{"formula": "BaSrPdAu", "sg": "Amm2", "xc": "r²SCAN", "bulk modulus B_0 [GPa]": 38}
{"formula": "AgCuScF6", "sg": "C2/c", "xc": "r²SCAN", "second-order elastic constant C11 [GPa]": 78.5, "second-order elastic constant C12 [GPa]": 49.0, "second-order elastic constant C13 [GPa]": 29.8, "second-order elastic constant C22 [GPa]": 96.2, "second-order elastic constant C23 [GPa]": 35.2, "second-order elastic constant C33 [GPa]": 38.0}